We ran r²SCAN on ZrB2(0001)/GaN(0001) interface with Zn substituted for Ga (2.85×10¹⁴ per cm²) (remark: a lone dopant may differ; an idealized interface; this method failed its lab check on Si and Ge) and found that its energy relative to the main interface site (in place of Ga, in the interior of GaN) is 1.00 eV, its energy relative to the main interface site (in place of Ga, in the fifth atomic layer of GaN) is 0.68 eV, its energy relative to the main interface site (in place of Ga, in the third atomic layer of GaN) is 0.25 eV and its energy relative to the main interface site (in place of Ga, in the first atomic layer of GaN) is 0.00 eV.

When CaUP2 in R-3m is calculated with r²SCAN, the volume is 24.1 Å³ per atom.

We ran r2SCAN+rVV10 on cadmium sulfide in Pm-3n and found that its nearest neighbours (Cd–S) is 2.55 Å.

We ran r2SCAN+rVV10 on UYBa2S6 in P2_1/c and found that its net moment is 0.00 μB per atom.

We ran r²SCAN on Al4Au3IrY2 in P-4m2 and found that its energy of formation is -0.81 eV per atom.

We ran r2SCAN with HSE06 band edges on In incorporated on the Sn sublattice (In_Sn) in Sn2MgO3 in Pnma (site 4c at 0.27 0.25 0.5, in the growth that favours it most) (remark: further charges may be stable) and found that its formation energy with Fermi level in mid gap is 0.41 eV.

When skutterudite iridium triarsenide is calculated with B3LYP, the bulk modulus is 128 GPa. In the lab, IrAs3 (Im-3) shows a bulk modulus of 150 GPa (skutterudite).

We ran r²SCAN on Rh3GdSi2 in P6/mmm and found that its absorption of a small sphere in water (400 to 700 nm) is 20 μm²/μm³ and its absorption of a small sphere in water (700 to 1350 nm) is 3.6 μm²/μm³.